Computed values

compound  symmetry  case  functional  remark  energy of formation [eV per atom]  experiment
ilmenite ferrous titanate  R-3, rhombohedral  on the r2SCAN+U structure  RPA  from ferromagnetic bcc Fe, hcp Ti and O₂ molecules  -2.51  formation enthalpy = -2.5022 eV/atom (298 K)
KFe(CO₃)(PO₄)  P2₁, monoclinic  -  r2SCAN+U  -  -1.91  -